Computed values

- Sr₂PtZn₄Ga₃ [P-4m2]: DFT (r2SCAN) Ga 4p electron count per atom (filled states) 3.2, centroid of the occupied Ga 4p PDOS (EF = 0) -2.36 eV